Calculated properties

- amorphous SiO (atomic ratio Si:O = 33.3:66.7), Nb$_{Si}$: HSE06 (remark: this method missed its lab check; a learned potential made the glass; HSE06 spreads holes too much in silica; often inside a band) standard deviation over sites of the vertical charge transition level above the VBM, charge 0 to -1 0.08 eV
- amorphous LaO (atomic ratio La:O = 40:60), Sb$_{La}$: HSE06 (remark: this method missed its lab check; a learned potential made the glass) standard deviation over sites of the vertical charge transition level above the VBM, charge +1 to +2 0.63 eV, standard deviation over sites of the vertical charge transition level above the VBM, charge +1 to 0 0.43 eV, standard deviation over sites of the vertical charge transition level above the VBM, charge 0 to +1 0.24 eV, standard deviation over sites of the vertical charge transition level above the VBM, charge -1 to 0 0.69 eV
- amorphous AlHfO (atomic ratio Al:Hf:O = 25:12.5:62.5), Cl$_{i}$: HSE06 (remark: this method missed its lab check; a learned potential made the glass) standard deviation over sites of the vertical charge transition level above the VBM, charge +1 to 0 0.41 eV, standard deviation over sites of the vertical charge transition level above the VBM, charge 0 to -1 0.72 eV
- amorphous MgAl2O4, Si on Al's site: HSE06 (remark: this method missed its lab check; a learned potential made the glass) standard deviation over sites of the vertical charge transition level above the VBM, charge -1 to 0 0.60 eV
- amorphous AlO (atomic ratio Al:O = 40:60), S$_{O}$: HSE06 (remark: this method missed its lab check; a learned potential made the glass) standard deviation over sites of the vertical charge transition level above the VBM, charge +2 to +1 0.27 eV, standard deviation over sites of the vertical charge transition level above the VBM, charge +1 to 0 0.37 eV
- amorphous NbO (atomic ratio Nb:O = 28.6:71.4), O$_{i}$: HSE06 (remark: this method missed its lab check; a learned potential made the glass; only 3 of 6 sites gave a value) standard deviation over sites of the vertical charge transition level above the VBM, charge -2 to -1 0.01 eV
- amorphous InGaZnO (atomic ratio In:Ga:Zn:O = 14.3:14.3:14.3:57.1), C$_{i}$: HSE06 (remark: this method missed its lab check; a learned potential made the glass; only 3 of 6 sites gave a value) standard deviation over sites of the vertical charge transition level above the VBM, charge -2 to -1 0.28 eV
- amorphous ZrO2, Ir on Zr's site: HSE06 (remark: this method missed its lab check; a learned potential made the glass) standard deviation over sites of the vertical charge transition level above the VBM, charge -3 to -2 0.47 eV